Simulation summary

Formula	Symmetry	Functional	Result
AgGaO2	Pna21	r²SCAN	cell volume (16 atoms) 219.2 Å³
K3AgHg2F9	P-3m1	r²SCAN	unit cell volume 265.4 Å³; number of atoms in the cell 15; volume per atom 17.69 Å³
tetragonal barium gallium telluride (BaGa2Te4)	No. 97	r2SCAN+rVV10	cell volume 486.5 Å³; number of formula units Z 2
rhombohedral rubidium potassium beryllium arsenide (Rb2K2BeAs2)	No. 166	HSE06	volume of the conventional unit cell (hexagonal axes) 775.1 Å³; number of atoms in the cell 21
MgZn2N2	P-3m1	HSE06	volume of the conventional unit cell 54.61 Å³; number of atoms in the cell 5
Cs3GaF6	R-3	HSE06	unit cell volume (hexagonal axes) 636.1 Å³; number of formula units Z 3
monoclinic mercury gold bismuth arsenide (HgAuBi2As2)	No. 6	optB86b-vdW	volume of the unit cell (6 atoms) 151.0 Å³; volume per atom 25.17 Å³
Al5N2P3	R3m	HSE06	cell volume V (hexagonal axes) 482.3 Å³; number of atoms in the cell 30
orthorhombic lithium zinc aluminum sulfide (LiZn2AlS4)	No. 31	HSE06	conventional cell volume (Z = 2) 318.4 Å³
Li5Nb5W3O24	R3	r²SCAN	conventional cell volume (hexagonal axes, Z = 3) 1262 Å³
1212-type TlSr2CaCu2O7	-	r2SCAN+rVV10	cell volume (Z = 1) 167.2 Å³; volume per atom 12.86 Å³
B3 beryllium telluride	-	PBE0	unit cell volume (8 atoms) 178.9 Å³
orthorhombic sodium aluminum titanium oxide (NaAl5Ti2O12)	No. 55	HSE06	volume of the conventional unit cell (40 atoms) 404.8 Å³; volume per atom 10.12 Å³
BiB3S6	Cc	r2SCAN+rVV10	unit cell volume 1105 Å³; number of formula units Z 4
triclinic potassium technetium bromide (KTcBr5)	No. 2	r2SCAN+rVV10	unit cell volume 417.2 Å³; number of formula units Z 2
hexagonal KCu4In6 intermetallic	No. 187	r²SCAN	conventional cell volume 228.4 Å³; number of atoms in the cell 11; volume per atom 20.76 Å³